DFT results

We ran r2SCAN on TiTa (No. 65) and found that its volume of the conventional unit cell is 70.13 Å³ and its number of atoms in the cell is 4. We ran PBE on SrCaPb2Ti4O12 (No. 139) and found that its volume of the conventional unit cell is 488.7 Å³ and its number of atoms in the cell is 40. When NbTiSiGe3 (No. 5) is calculated with PET-OMAD-S (machine-learned potential), the volume of the conventional unit cell is 183.6 Å³, the number of formula units Z is 2 and the volume per atom is 15.30 Å³. We ran SevenNet-l3i5+D3(BJ) (machine-learned potential) on rhombohedral tungsten disulfide and found that its volume of the conventional unit cell (hexagonal axes) is 155.9 Å³ and its number of formula units Z is 3. We ran r2SCAN+rVV10 on BaAg4TeSe2 (Cmcm) and found that its volume of the conventional unit cell (32 atoms) is 800.3 Å³. When molybdenum diphosphide (No. 12) is calculated with SevenNet-l3i5 (machine-learned potential), the volume of the conventional unit cell (Z = 4) is 178.4 Å³ and the volume per atom is 14.86 Å³. When Cs2CrF4 (No. 14) is calculated with r2SCAN+U+rVV10, the volume of the conventional unit cell is 296.7 Å³ and the number of formula units Z is 2. We ran r2SCAN on ZnIn2SiO6 (No. 187) and found that its volume of the conventional unit cell is 116.0 Å³ and its number of atoms in the cell is 10. We ran r2SCAN on Ce8BiTh3O24 (P2/m) and found that its volume of the conventional unit cell (Z = 2) is 990.0 Å³. When ZrTi2C (No. 139) is calculated with r2SCAN, the volume of the conventional unit cell is 126.9 Å³ and the number of atoms in the cell is 8. We ran revPBE on CaCuSe2 (P4/mmm) and found that its volume of the conventional unit cell is 96.31 Å³, its number of atoms in the cell is 4 and its volume per atom is 24.08 Å³. When PuCo2 (Fd-3m) is calculated with MACE-MPA-0 (machine-learned potential), the volume of the conventional unit cell (Z = 8) is 358.5 Å³. When ordered Na0.5Li0.5O (No. 194) is calculated with SevenNet-l3i5 (machine-learned potential), the volume of the conventional unit cell (8 atoms) is 86.66 Å³. We ran r2SCAN+rVV10 on InTaF6 (No. 225) and found that its volume of the conventional unit cell (Z = 4) is 804.8 Å³. When Ca2CuSnGeAs (No. 160) is calculated with r2SCAN, the volume of the conventional unit cell (hexagonal axes, 18 atoms) is 418.3 Å³ and the volume per atom is 23.24 Å³. When Pb2IrBiO6 (R-3) is calculated with HSE06, the volume of the conventional unit cell (hexagonal axes, Z = 3) is 431.4 Å³.